Computed values

compound, symmetry, functional, remark, net moment [μB/formula unit]
CoTa2O6, P42/mnm, r²SCANh, in its own antiferromagnetic order, 0.00
monoclinic Ba4V2O7, P21/c, r²SCAN, -, 0.00
cubic Pd7Pt6Cu19, Fm-3m, r²SCAN, -, 0.00
triclinic K2ZnSi5S12, P1, r²SCAN+rVV10, -, 0.00